Simulation summary

[DFT (r2SCAN)] trigonal TaNbSiC3 (P3m1, no. 156): conventional cell volume = 77.23 Å³, number of atoms in the cell = 6
[DFT (r2SCAN)] orthorhombic Er7Si2Po2 (Imm2, no. 44): conventional cell volume (Z = 2) = 594.4 Å³
[DFT (PBEsol)] rhombohedral Ca4P2HBr (R-3m, no. 166): conventional cell volume (hexagonal axes, 24 atoms) = 565.3 Å³, volume per atom = 23.55 Å³
[PET-MAD-S 1.6 (machine-learned potential)] rhombohedral SrZrPI (R3m, no. 160): conventional cell volume (hexagonal axes) = 327.7 Å³, number of atoms in the cell = 12, volume per atom = 27.31 Å³
[DFT (PBEsol)] tetragonal MgY2Sb2 (P4/mbm, no. 127): conventional cell volume = 258.8 Å³, number of formula units Z = 2
[DFT (PBEsol)] orthorhombic NbFeB3 (Cmcm, no. 63): conventional cell volume = 171.6 Å³, number of atoms in the cell = 20, volume per atom = 8.580 Å³
[DFT (PBEsol)] Sn3Pb2Si3 (Amm2): conventional cell volume = 480.9 Å³, number of formula units Z = 2, volume per atom = 30.06 Å³
[r2SCAN+rVV10] Fr4HBr3 (Cmmm): conventional cell volume = 745.8 Å³, number of atoms in the cell = 16
[DFT (r2SCAN)] CdCr2S4 thiospinel: conventional cell volume (Z = 8) = 1088 Å³
[r2SCAN+rVV10] SnSb4Se7 (P-3m1): conventional cell volume = 325.0 Å³, number of formula units Z = 1
[DFT (r2SCAN)] orthoferrite YbFeO3 (Pnma): conventional cell volume (20 atoms) = 218.8 Å³, volume per atom = 10.94 Å³
[DFT-LDA] hexagonal ZrWC2 (P-6m2, no. 187): conventional cell volume (4 atoms) = 43.77 Å³
[SCAN] ScAgSn (F-43m): conventional cell volume (Z = 4) = 266.8 Å³, volume per atom = 22.23 Å³
[MACE-MPA-0 (machine-learned potential)] tetragonal MgZnO2 (P-4m2, no. 115): conventional cell volume (4 atoms) = 49.03 Å³
[rev-vdW-DF2] rhombohedral Ti2NCl2 (R-3m, no. 166): conventional cell volume (hexagonal axes, 15 atoms) = 227.4 Å³
[PET-MAD-S 1.6 (machine-learned potential)] K4Li3AgSe4 (I-42m): conventional cell volume (24 atoms) = 599.8 Å³
[DFT (r2SCAN)] orthorhombic Pb5Se4Te (Immm, no. 71): conventional cell volume = 611.1 Å³, number of atoms in the cell = 20, volume per atom = 30.56 Å³
[DFT (r2SCAN)] orthorhombic BaCa2Ga4 (Immm, no. 71): conventional cell volume = 387.7 Å³, number of atoms in the cell = 14, volume per atom = 27.69 Å³
[MACE-MPA-0 (machine-learned potential)] NaAgGa2Se4 (I-4): conventional cell volume = 427.0 Å³, number of formula units Z = 2
[DFT (PBEsol)] cubic Na3SbS4 (I-43m, no. 217): conventional cell volume = 359.4 Å³, number of formula units Z = 2, volume per atom = 22.46 Å³
[HSE06+D3] hexagonal MoSe2 (P63/mmc, no. 194): conventional cell volume (6 atoms) = 114.3 Å³
[DFT (PBE)] rhombohedral Ga3AlO6 (R3, no. 146): conventional cell volume (hexagonal axes) = 292.5 Å³, number of atoms in the cell = 30, volume per atom = 9.750 Å³
[r2SCAN+U] tetragonal FrFe2F7 (P4/mmm, no. 123): conventional cell volume = 161.1 Å³, number of formula units Z = 1
[DFT (PBEsol)] Cs2TiCl3Br3 (R3m): conventional cell volume (hexagonal axes, 27 atoms) = 853.3 Å³